DFT results

## BePtS₂ (space group P4₂/mmc), temperature: 300
hybrid DFT (HSE06) results
c-axis lattice thermal conductivity at 300 K from the Boltzmann transport equation with HSE06: 32.60 W m-1 K-1

## PbMg₄GeV₂O₁₂ (space group I2₁2₁2₁), temperature: 300
hybrid DFT (HSE06) results
c-axis lattice thermal conductivity at 300 K from the Boltzmann transport equation with HSE06: 1.65 W m-1 K-1

## β-B₂O₃, temperature: 300
hybrid DFT (HSE06) results
c-axis lattice thermal conductivity at 300 K from the Boltzmann transport equation with HSE06: 125.34 W m-1 K-1
lab value: B2O3 (amorphous): thermal conductivity 0.52 W/(m K) (298 K, hot-wire)

## chalcopyrite AgGaTe₂, temperature: 300
hybrid DFT (HSE06) results
c-axis lattice thermal conductivity at 300 K from the Boltzmann transport equation with HSE06: 2.09 W m-1 K-1
lab value: thermal conductivity 1 W/(m K) (chalcopyrite, 300 K)

## lithiotantite (LiTa₃O₈), temperature: 300
hybrid DFT (HSE06) results
c-axis lattice thermal conductivity at 300 K from the Boltzmann transport equation with HSE06: 2.67 W m-1 K-1